With r²SCAN, we obtain for Y₂Sc₃Rh₂(110) surface (space group C2/c) a surface energy of 1.25 J/m².
With r2SCAN+U, we obtain for Cr₃Ta₈O₂₄ (space group Imm2) a total spin mag. moment incl. SO coupling of 9.97 μB per formula unit.
Measurements on unstrained BaTiO3 (tetragonal, P4mm) find a band gap of 3.2 eV (approximate). Calculations on rhombohedral BaTiO3 (space group R3m) (+2.25% uniaxial strain along [11-20]) with GGA-PBEsol yield a calculated bandgap of 2.25 eV.
Calculations on NbCoNiRu (space group Pmmm) with r²SCAN (remark: metallic, and in good metals electrons carry most of the heat) yield a K/G of 2.03, a longitudinal wave velocity of 6.14 km s⁻¹, a transverse elastic wave velocity vt of 3.35 km s⁻¹, an average speed of sound of 3.74 km s⁻¹, a θD of 473 K and a κ_min of 1.3 W m-1 K-1.